Simulation summary

crystal & symmetry & method & result & measured \\
\hline
RhH2F6 & C2/c & r²SCAN+rVV10 shifted to the HSE06 gap & refractive index n at 36° from [100] (λ = 589 nm) 1.62; RI at 589 nm (along b) 1.79; refractive index at 589 nm at 29° to the c axis 1.86 & - \\
Nb3TeBr3Cl4 & P3m1 & r²SCAN+rVV10 shifted to the HSE06 gap & RI at 589 nm (polarization ⊥ c) 2.41; refractive index for 589 nm light polarised parallel to the c-axis 2.66 & - \\
CuMgSi4O10 & P4/ncc & r²SCAN shifted to the HSE06 gap & RI at 589 nm (polarization ⊥ c) 1.61; refractive index for 589 nm light polarised parallel to the c-axis 1.57 & - \\
Cu2CrSiS4 & I-42m & r²SCAN shifted to the HSE06 gap & RI at 589 nm (polarization ⊥ c) 2.48; refractive index for 589 nm light polarised parallel to the c-axis 3.13 & - \\
C4H6N6O5 & P21 & r²SCAN+rVV10 shifted to the HSE06 gap & refractive index at 589 nm at 22° to the c axis 1.66; RI at 589 nm (along b) 1.84; refractive index n at 29° from [100] (λ = 589 nm) 1.95 & - \\
RbPaO2S & P4mm & r²SCAN shifted to the HSE06 gap + spin-orbit coupling & RI at 589 nm (polarization ⊥ c) 2.11; refractive index for 589 nm light polarised parallel to the c-axis 2.46 & - \\
CsPbErCl6 & P312 & r²SCAN+rVV10 shifted to the HSE06 gap & RI at 589 nm (polarization ⊥ c) 1.76; refractive index for 589 nm light polarised parallel to the c-axis 1.72 & - \\
NiNb2O6 & P-1 & r²SCAN+U shifted to the HSE06 gap & refractive index at 589 nm at 46° to the c axis 2.15; refractive index n at 34° from [010] (λ = 589 nm) 2.16; refractive index at 589 nm normal to the bc plane 2.26 & - \\
CsCeMnTe3 & Cmcm & r²SCAN+rVV10 shifted to the HSE06 gap & refractive index at 589 nm for light polarized along a 2.49; RI at 589 nm (along b) 2.30; refractive index for 589 nm light polarised parallel to the c-axis 2.51 & - \\
Mg6ZnMnO8 & P4/mmm & r²SCAN+U shifted to the HSE06 gap & RI at 589 nm (polarization ⊥ c) 1.82; refractive index for 589 nm light polarised parallel to the c-axis 1.80 & - \\
Cs5SiAs3 & Pnma & r²SCAN+rVV10 shifted to the HSE06 gap & refractive index at 589 nm for light polarized along a 3.42; RI at 589 nm (along b) 2.47; refractive index for 589 nm light polarised parallel to the c-axis 3.55 & - \\
TlAsClF3 & P-1 & r²SCAN shifted to the HSE06 gap & refractive index n at 54° from [100] (λ = 589 nm) 1.77; refractive index n at 41° from [010] (λ = 589 nm) 1.86; refractive index at 589 nm at 31° to the c axis 1.88 & - \\
Ca2BiIrO8 & Cmmm & r²SCAN shifted to the HSE06 gap & refractive index at 589 nm for light polarized along a 3.42; RI at 589 nm (along b) 3.03; refractive index for 589 nm light polarised parallel to the c-axis 4.34 & - \\
CsTlGeBr2Cl2 & I4mm & r²SCAN+rVV10 shifted to the HSE06 gap & RI at 589 nm (polarization ⊥ c) 2.67; refractive index for 589 nm light polarised parallel to the c-axis 2.24 & - \\
AlP & P42/mnm & r²SCAN shifted to the HSE06 gap & RI at 589 nm (polarization ⊥ c) 2.86; refractive index for 589 nm light polarised parallel to the c-axis 2.80 & AlP (zincblende, F-43m): refractive index = 3 (298 K) \\
Ag2V2O7 & C2/c & r²SCAN shifted to the HSE06 gap & refractive index at 589 nm normal to the bc plane 2.16; RI at 589 nm (along b) 5.94; refractive index for 589 nm light polarised parallel to the c-axis 4.47 & - \\
BiInCl4 & C2/c & r²SCAN+rVV10 shifted to the HSE06 gap & refractive index n for 589 nm light polarised almost normal to the a–b plane 2.09; RI at 589 nm (along b) 2.12; refractive index n at 5° from [100] (λ = 589 nm) 2.21 & - \\
C9H8O4S & P-1 & r²SCAN+rVV10 shifted to the HSE06 gap & refractive index at 589 nm at 50° to the c axis 1.58; refractive index n at 24° from [010] (λ = 589 nm) 1.98; refractive index n at 52° from [100] (λ = 589 nm) 2.03 & - \\
LiAcTeO5 & C2/c & r²SCAN shifted to the HSE06 gap & refractive index at 589 nm at 20° to the c axis 1.86; RI at 589 nm (along b) 1.90; refractive index n at 37° from [100] (λ = 589 nm) 1.92 & - \\
YAg3Se3 & R-3 & r²SCAN shifted to the HSE06 gap & RI at 589 nm (polarization ⊥ c) 3.02; refractive index for 589 nm light polarised parallel to the c-axis 3.38 & - \\
Li2SrSiO4 & I-42m & r²SCAN shifted to the HSE06 gap & RI at 589 nm (polarization ⊥ c) 1.67; refractive index for 589 nm light polarised parallel to the c-axis 1.69 & - \\
AcCoSeO6 & P312 & r²SCAN+U shifted to the HSE06 gap & RI at 589 nm (polarization ⊥ c) 2.09; refractive index for 589 nm light polarised parallel to the c-axis 2.01 & - \\
Mg2P2Se6 & C2/m & r²SCAN+rVV10 shifted to the HSE06 gap & refractive index at 589 nm normal to the ab plane 2.37; RI at 589 nm (along b) 2.79; refractive index at 589 nm for light polarized along a 2.79 & - \\
CsAgPtBr6 & P312 & r²SCAN+rVV10 shifted to the HSE06 gap & RI at 589 nm (polarization ⊥ c) 2.32; refractive index for 589 nm light polarised parallel to the c-axis 2.10 & - \\
CaCoFeF6 & P42nm & r²SCAN+U shifted to the HSE06 gap & RI at 589 nm (polarization ⊥ c) 1.51; refractive index for 589 nm light polarised parallel to the c-axis 1.53 & - \\
Y2FeSbO7 & Imma & r²SCAN+U shifted to the HSE06 gap & refractive index at 589 nm for light polarized along a 2.11; RI at 589 nm (along b) 2.03; refractive index for 589 nm light polarised parallel to the c-axis 2.05 & - \\
Na5CeSe4 & Immm & r²SCAN+rVV10 shifted to the HSE06 gap & refractive index at 589 nm for light polarized along a 2.02; RI at 589 nm (along b) 1.97; refractive index for 589 nm light polarised parallel to the c-axis 1.99 & - \\
TiVO4 & C2/m & r²SCAN+U shifted to the HSE06 gap & refractive index n at 26° from [100] (λ = 589 nm) 2.29; RI at 589 nm (along b) 2.31; refractive index at 589 nm at 43° to the c axis 2.41 & - \\
Zn2(PO4)(OH) & Pnnm & r²SCAN shifted to the HSE06 gap & refractive index at 589 nm for light polarized along a 1.66; RI at 589 nm (along b) 1.67; refractive index for 589 nm light polarised parallel to the c-axis 1.66 & Zn2(PO4)(OH) (tarbuttite, P-1): refractive index = 1.66 (at 589 nm, least principal value) \\
BiAmO3 & C2/m & r²SCAN shifted to the HSE06 gap & refractive index n for 589 nm light polarised almost normal to the a–b plane 2.38; refractive index n at 5° from [100] (λ = 589 nm) 2.54; RI at 589 nm (along b) 2.55 & - \\
C16H22ORu & P-1 & r²SCAN+rVV10 shifted to the HSE06 gap & refractive index n at 52° from [100] (λ = 589 nm) 1.80; refractive index n at 35° from [010] (λ = 589 nm) 1.89; refractive index at 589 nm at 43° to the c axis 1.92 & - \\
CsYMgCl6 & P312 & r²SCAN+rVV10 shifted to the HSE06 gap & RI at 589 nm (polarization ⊥ c) 1.64; refractive index for 589 nm light polarised parallel to the c-axis 1.63 & - \\